First-principles data

## hexagonal Ta2Zr3Ge3 (P63/mcm)
r²SCAN results
nearest-neighbour spacing d(Ta–Ta): 2.72 Å
d_NN(Zr–Ge): 2.73 Å

## RbLaTiS4 (P21/m)
r²SCAN+rVV10 results
d_NN(Ti–S): 2.23 Å
d_NN(La–S): 2.91 Å
d_NN(Rb–S): 3.32 Å

## tetragonal AlAg3Te4 (I-42m)
r²SCAN+rVV10 results
d_NN(Al–Te): 2.62 Å
d_NN(Ag–Te): 2.73 Å

## tetragonal SnAuPt6 (P4/mmm)
r²SCAN results
nearest-neighbour spacing d(Pt–Pt): 2.82 Å
d_NN(Pt–Sn): 2.82 Å
d_NN(Pt–Au): 2.83 Å

## cubic TaHfBa2O6 (Fm-3m)
r²SCAN results
d_NN(Ta–O): 2.03 Å
d_NN(Hf–O): 2.10 Å
d_NN(Ba–O): 2.92 Å

## K4GeBr6 (P4/mnc)
r²SCAN+rVV10 results
d_NN(Ge–Br): 2.76 Å
d_NN(K–Br): 3.30 Å

## tetragonal Mg6CuCaO8 (P4/mmm)
r²SCAN+U results
d_NN(Mg–O): 1.99 Å
d_NN(Cu–O): 2.09 Å
d_NN(Ca–O): 2.17 Å

## hexagonal YBr2F (P63/mmc)
r²SCAN+rVV10 results
d_NN(Y–F): 2.28 Å
d_NN(Y–Br): 2.99 Å

## rhombohedral Al2ZnBa (R3m)
r²SCAN results
d_NN(Zn–Al): 2.55 Å
nearest-neighbour spacing d(Al–Al): 2.76 Å
d_NN(Ba–Al): 3.48 Å

## rhombohedral ordered RbMg1.5Cd0.5F6 (R-3m)
r²SCAN results
d_NN(Mg–F): 1.94 Å
d_NN(Cd–F): 2.08 Å
d_NN(Rb–F): 3.03 Å

## tetragonal ZnAuIrNb (P4mm)
r²SCAN results
d_NN(Ir–Zn): 2.63 Å
d_NN(Nb–Ir): 2.72 Å
d_NN(Au–Zn): 2.75 Å

## Li2ZnGe (P63/mmc)
r²SCAN results
d_NN(Zn–Ge): 2.46 Å
nearest-neighbour spacing d(Li–Li): 2.75 Å